Crystal	Symmetry	System	Functional	Remark	Result
Sr2InTaO6	C2/m	Ta vacancy, in the growth that favours it most	r2SCAN with HSE06 band edges	further charges may be stable	formation energy in the +3 charge state with the Fermi level at the valence band maximum 2.85 eV; formation energy in the +2 charge state with the Fermi level at the valence band maximum 4.04 eV; formation energy in the +1 charge state with the Fermi level at the valence band maximum 5.60 eV; formation energy in the 0 charge state with the Fermi level at the valence band maximum 7.21 eV; formation energy in the -1 charge state with the Fermi level at the valence band maximum 8.74 eV; formation energy in the -2 charge state with the Fermi level at the valence band maximum 11.00 eV
Al–Si–Hf–Ta–O glass (15 at.% Al, 7.3 at.% Si, 6.3 at.% Hf, 6.3 at.% Ta and 65.2 at.% O)	-	-	r2SCAN+rVV10	a learned potential made the glass; this method failed its lab check; its conductivities tend to be low	AF thermal conductivity at 300 K 0.805 W/m·K; thermal diffusivity (300 K) 0.360 mm²/s
LaNiSi2(100)	Cmcm	spin-unpolarized	r2SCAN meta-GGA	-	work function 3.76 eV
Tl2Ag2Se3S	C2	-	r2SCAN+rVV10	-	calculated band gap 0.00 eV